With r2SCAN+rVV10 shifted to the HSE06 gap, we obtain for LiGe₃SbTe₅ (R3m) an ordinary refractive index at 589 nm of 5.57 and a refractive index at 589 nm for light polarized along c of 7.63.
With r²SCAN, we obtain for a neutral O interstitial in BaPtSnGe2 (I4mm) (25-atom cell) a maximum change in position of a host atom of 0.306 angstrom.
With SCAN, we obtain for InAlN₂ (R-3m) (at 7.5 GPa) a mean atomic volume of 10 Å3/atom.
Calculations on copper metasilicate (Pmma) (-3% uniaxial strain along [010]) with LC-ωPBE (remark: not the ground state) yield a highest spin magnetic moment among all atomic sites of 0.766 μB.
With HSE, we obtain for Ba₂LaBiO₆ (R-3) an ε_inf of 4.17, a refractive index (RI) of 2.04, a linear birefringence of 0.030, a reflectance R (hν < E_g) of 0.117 and an electronic dipole polarizability of 20.9 Å³ per formula unit.
With r²SCAN, we obtain for LaCoBN (P4/nmm) a shear modulus of 78.3 GPa, an E-modulus of 204 GPa, a Poisson's ratio σ of 0.30, a mass per unit volume of 7.24 g/cm3, a bulk modulus −V(∂P/∂V) of 172 GPa and an elastic anisotropy index Aᵁ of 0.29.
With an estimate of Ce³⁺'s light (r2SCAN+U ΔSCF and a learned potential's force constants, scaled to measurement), we obtain for NaSr₄B₃N₆ (Im-3m) an estimated Ce³⁺ 5d–4f photoluminescence (PL) energy of 2.51 eV.
With r²SCAN, we obtain for MgPdTeO₆ (P-31c) an E_f of -1.3 eV atom⁻¹.